At the r2SCAN+rVV10 level, Ge2SeI2 [R-3m] shows a mn* parallel to the (001) plane of 0.24 m₀ and a me*[001] of 0.73 m₀. According to r2SCAN+rVV10, CsBe2SbCl8 [R-3] has a mn* parallel to the (001) plane of 3.9 m₀ and a me*[001] of 7.4 m₀. At the r2SCAN level, BaPaPO2 [No. 99] shows a mn* parallel to the (001) plane of 10 m₀ and a me*[001] of 21 m₀. At the r2SCAN+rVV10 level, NaYAt4 [No. 10] shows an electron effective mass along b of 0.30 m₀, an electron effective mass at 13° from the a axis of 26 m₀ and an electron mass 13° off the ab-plane normal of 41 m₀. According to r2SCAN, Rb6Be8O11 [No. 2] has a me* at 9° from [110] of 0.46 m₀, a me* at 9° from [1−1−1] of 0.53 m₀ and a me* at 13° from [101] of 0.58 m₀. At the r2SCAN+rVV10 level, BiGaTe3 [No. 11] shows an effective electron mass at 6° to the a* axis of 0.15 m₀, an electron effective mass along b of 0.18 m₀ and a me* (6° from [001]) of 1.4 m₀. At the r2SCAN level, SrPtF6 [No. 163] shows a mn* parallel to the (001) plane of 8.1 m₀ and a me*[001] of 3.4 m₀. At the r2SCAN+rVV10 level, Hg(AsF6)F [No. 14] shows a me*[001] of 0.42 m₀, an effective mass of electrons normal to the (100) plane of 0.76 m₀ and an electron effective mass along b of 0.82 m₀.